DFT results

DFT-r2SCAN predicts that BaCa2MgRh (P4/mmm) has an E_hull of 59 meV per atom, a crystal binding energy relative to isolated atoms of 2.89 eV atom⁻¹, a Fermi-level density of states of 0.74 per eV per atom, an unrenormalised electronic heat capacity coefficient of 8.70 mJ/(mol K²) and a mass per unit volume of 3.48 g cm⁻³.
DFT-r2SCAN gives Hf4RhCu (P4/mmm) an E_hull of 4 meV per atom, a crystal binding energy relative to isolated atoms of 6.19 eV atom⁻¹, a Fermi-level density of states of 0.55 per eV per atom, an unrenormalised electronic heat capacity coefficient of 7.80 mJ/(mol K²), a mass per unit volume of 13.07 g cm⁻³ and a SOC-corrected formation energy of -0.398 eV atom⁻¹.